Calculated properties

- Er3CuSiS7 (space group P63), (10-10) surface, ending in S over S and Er: r2SCAN outer atoms move out from slab middle (S) -0.01 Å
- IrRuO4 (space group Cmmm, #65), (010) slab, outermost layer O, subsurface RuIrO2: r2SCAN outer atoms move out from slab middle (O) -0.04 Å
- LiSi2B (space group P42/nmc, #137), (001) slab, outermost layer Li, subsurface Si: r2SCAN outer atoms move out from slab middle (Li) 0.08 Å
- Ba5Bi2O10 (space group Cc), (010) surface, ending in Ba2O2 over O: r2SCAN outer atoms move out from slab middle (Ba) -0.09 Å
- AuAlSe2 (space group P42/m), (101) surface, ending in Se over AlSe: r2SCAN+rVV10 outer atoms move out from slab middle (Se) 0.33 Å
- TiMnS4 (space group P2/m, #10), (001) slab, outermost layer 2 S, subsurface MnTi: r2SCAN+rVV10 outer atoms move out from slab middle (S) 0.00 Å
- Bi2(SO4)(TeO3)2 (space group C2/c), (310) surface, ending in Bi over BiO: r2SCAN outer atoms move out from slab middle (Bi) -0.46 Å
- ordered GeTe0.8Se0.2 (space group C2/m, #12), (101) slab, outermost layer Ge5Te4Se, subsurface Ge5Te4Se: r2SCAN+rVV10 outer atoms move out from slab middle (Ge) -0.13 Å, outer atoms move out from slab middle (Te) 0.12 Å, outer atoms move out from slab middle (Se) -0.12 Å
- BiRbCs2F6 (space group Fm-3m, #225), (110) slab, outermost layer 2 F, subsurface Cs2RbBiF2: r2SCAN outer atoms move out from slab middle (F) -0.59 Å
- Ba2CaO2F2 (space group I4/mmm), (001) surface, ending in F over Ba: r2SCAN outer atoms move out from slab middle (F) -0.05 Å
- HfBaN2 (space group P4/nmm, #129), (101) slab, outermost layer Ba, subsurface N: r2SCAN outer atoms move out from slab middle (Ba) -0.21 Å
- Ni2Co5 (space group C2/m, #12), (112) slab, outermost layer Ni2Co5, subsurface Ni2Co5: r2SCAN outer atoms move out from slab middle (Ni) -0.02 Å, outer atoms move out from slab middle (Co) -0.06 Å
- calcium metaborate(II), (010) slab, outermost layer O, subsurface Ca: r2SCAN outer atoms move out from slab middle (O) -0.04 Å
- ZnRhZr (space group Cmcm, #63), (130) slab, outermost layer Rh, subsurface Zr: r2SCAN outer atoms move out from slab middle (Rh) -0.25 Å
- Ga2Pd2ScBa (space group P-3m1, #164), (0001) slab, outermost layer half a layer of Ba, subsurface PdGa: r2SCAN outer atoms move out from slab middle (Ba) -0.36 Å
- calcite-type VBO3 (space group R-3c), (01-18) surface, ending in O over VBO: r2SCAN+U outer atoms move out from slab middle (O) 0.03 Å